Simulation summary

| Crystal | Symmetry | Method | Result |
|---|---|---|---|
| CuPtAl2 | Pmmm | hybrid DFT (HSE06) | cell volume V 55.33 Å³; number of formula units Z 1 |
| CuInSn | P42/mmc | DFT (PBEsol) | cell volume V (Z = 2) 126.0 Å³; volume per atom 21.00 Å³ |